Simulation summary

formula	space group	case	functional	formation energy with Fermi level in mid gap [eV]
antifluorite Cl6K2Pt	Fm-3m, #225	sulfur replacing chlorine (SCl), in equilibrium with the phases into which the crystal would decompose	r2SCAN+rVV10 with HSE06 band edges	2.24
wurtzite BeSe	-	beryllium self-interstitial (Be_i), in the growth that favours it most	r2SCAN with HSE06 band edges	4.04